formula & symmetry & method & remark & result \\
\hline
Y2GaSe (yttrium gallium selenide) & #194 & r2SCAN+rVV10 & - & density 5.42 g/cm³; energy above competing phases 163 meV/atom; cohesive energy 4.90 eV/atom; states at Fermi level 0.51 per eV per atom \\
amorphous Zr63Al37 oxide & - & r2SCAN+rVV10 & a learned potential made the glass & density 4.76 g/cm³ \\
a-Zr0.54Hf0.38Ba0.08O0.768N0.768 & - & r2SCAN+rVV10 & a learned potential made the glass & density 7.19 g/cm³ \\
amorphous Sn69Ga31 oxide & - & r2SCAN+rVV10 & a learned potential made the glass & density 6.25 g/cm³ \\
AgGa2O2(PO4) & #15 & r²SCAN & - & density 4.90 g/cm³ \\
Ce3AsS3 & #198 & r²SCAN & - & density 5.83 g/cm³; energy above competing phases 7 meV/atom; cohesive energy 5.60 eV/atom \\
LuSbO4 & #65 & r²SCAN & - & density 7.753 g/cm³; mean distance to the nearest neighbour 2.016 Å; lattice constant a 6.794 Å; lattice constant b 7.074 Å; lattice constant c 3.215 Å; mean distance from the Lu site to its 6 nearest neighbours 2.199 Å \\
chalcopyrite-ordered In0.5Ga0.5As & - & r2SCAN+rVV10 & - & density 5.51 g/cm³; energy above competing phases 8 meV/atom; cohesive energy 3.34 eV/atom \\